First-principles data

At the DFT (r2SCAN) level, AuC3Nb4 (P63/mmc) shows a density of states at the Fermi level of 0.48 per eV per atom.

At the DFT (r2SCAN) level, Y6SiSe5 (C2/m) shows a density of states at the Fermi level of 0.39 per eV per atom.